compound  space group  theory  result
Ba3ZrTiSnO9  Amm2  PBE  unit cell volume 427.0 Å³; number of atoms in the cell 30
Co4AlGa3  Im-3m  r2SCAN  unit cell volume 182.9 Å³; number of formula units Z 2; volume per atom 11.43 Å³
Ag2Se  Cmcm  r²SCAN+rVV10  unit cell volume 244.2 Å³; number of atoms in the cell 12
PbSn4Se5  C2/m  r2SCAN  unit cell volume (20 atoms) 554.0 Å³; volume per atom 27.70 Å³
Pd3Ag4  Immm  r2SCAN  cell volume V 226.2 Å³; number of formula units Z 2
Sb2O3  P-3m1  PBEsol  volume of the conventional unit cell (Z = 1) 69.26 Å³
Pb2(HF2)(PF6)F2  P-1  r²SCAN+rVV10  unit-cell volume 178.6 Å³; number of formula units Z 1; volume per atom 12.76 Å³
Nb2Si3As  Cmcm  r2SCAN  volume of the conventional unit cell (Z = 4) 374.6 Å³